Ba₂CN₂I₂ [C2/m] | HISS | theoretical min. direct gap 5.193 eV | harmonic average of the effective mass of holes over crystal directions 1.040 m0
ordered In₀.₆₂₅Ga₀.₃₇₅P [C2/m] | r2SCAN meta-GGA | E_form -0.1 eV per atom
BaAl₂(P₂O₇)₂ [P1̄] | HSE06 hybrid DFT | theoretical smallest direct gap 7.56 eV | theoretical E_g (with SOC) 7.48 eV
YMo₃B₇ [Pnma] | r2SCAN meta-GGA | intensity reflection coefficient at 450 nm 50 % | intensity reflection coefficient at 550 nm 51 % | intensity reflection coefficient at 633 nm 52 % | intensity reflection coefficient at 650 nm 52 %